Calculated properties

With r2SCAN+U, we obtain for dicalcium manganate (Ca2MnO4) (I4_1/acd) a total spin moment of 0.00 μB per formula unit. Calculations on ReWSiN3 (P-3m1) with r2SCAN yield a total moment μ_tot of 0.00 μB per formula unit.